First-principles data

zirconium diselenide [#227] was studied in GFN1-xTB (tight binding), where its unit cell volume (Z = 16) equals 1266 Å³.

Within r²SCAN+rVV10, Sn3O4F4 [#15] is found to have a unit cell volume of 554.0 Å³ and a number of formula units Z of 4.